{"formula": "KLiPaTe3", "sg": "Cmcm, orthorhombic", "xc": "r2SCAN+rVV10", "Pa-projected spin moment magnitude from a calculation with spin-orbit coupling [Bohr magnetons]": 0.98}